DFT results

Compound  Symmetry  Functional  Unscreened Drude plasma energy [eV]  Unscreened plasma energy (minimum over polarisation directions) [eV]  Localised surface plasmon Q factor (−ε_1/ε_2) for 633 nm light  Solar energy absorption of an opaque layer [%]  Visible light transmittance of a 10 nm film [%]  Hyperbolic window width [eV]
PtRh4Ni4  No. 139  DFT-r2SCAN  5.22  5.13  0.58  25  13  0.00